Computed values

According to ensemble Monte Carlo (on r²SCAN's valleys corrected by HSE06), Zn₆As₂Se₃ (space group I4̄m2) (bands: hse06, direction: fastest, kelvin: 300, field: 100, length: 50) (remark: with imaginary phonons left out) has an electron mobility along the field by Monte Carlo of 1100 cm²/(V s).